Simulation summary

1. La₅CO₄ (Immm, No. 71): DFT (r2SCAN) unit cell volume (Z = 2) 357.2 Å³
2. Al₄CaNa (R3̄m, No. 166): DFT (r2SCAN) unit cell volume (hexagonal axes) 749.9 Å³, number of atoms in the cell 36
3. Co₁₄Th₂B (P4₂/mnm, No. 136): DFT (r2SCAN) unit cell volume (68 atoms) 868.4 Å³
4. S (Cmme): HSE06+D3 unit cell volume 209.5 Å³, number of atoms in the cell 8
5. CdZnSi₂As₄ (I4̄, No. 82): hybrid DFT (HSE06) unit cell volume 364.2 Å³, number of formula units Z 2
6. Al₄Ga₂PdY (P4/mmm, No. 123): DFT-PBEsol unit cell volume 143.1 Å³, number of atoms in the cell 8
7. LiNiLa₂Sb₄ (P4̄m2, No. 115): DFT (r2SCAN) unit cell volume (8 atoms) 200.8 Å³
8. Cu3Au-type Cu₃Pt: OFR2 unit cell volume 49.24 Å³, number of formula units Z 1
9. TiLaO (P4/nmm, No. 129): rVV10 unit cell volume (Z = 2) 109.3 Å³
10. KGeTaO₅ (C2/c, No. 15): MACE-MPA-0 (machine-learned potential) unit cell volume 457.7 Å³, number of atoms in the cell 32
11. orthorhombic LaScO3 (Pnma): SevenNet-0 (machine-learned potential) unit cell volume 271.5 Å³, number of atoms in the cell 20
12. Au₃Y₃Sb₄ (I4̄3d, No. 220): DFT (r2SCAN) unit cell volume 972.4 Å³, number of formula units Z 4
13. EuIr4B4 (P42/n): DFT (r2SCAN) unit cell volume 232.0 Å³, number of atoms in the cell 18
14. Ti6AlSnC2 (Fm-3m): DFT (r2SCAN) unit cell volume 591.8 Å³, number of formula units Z 4, volume per atom 14.80 Å³
15. Ge₂In₂STe₄ (P3̄m1, No. 164): SCAN+rVV10 (remark: doubtful: the cell isn't fully relaxed) unit cell volume 247.4 Å³, number of atoms in the cell 9
16. NiPt₂Co (Cm, No. 8): PET-OMat-S (machine-learned potential) unit cell volume 107.1 Å³, number of atoms in the cell 8, volume per atom 13.39 Å³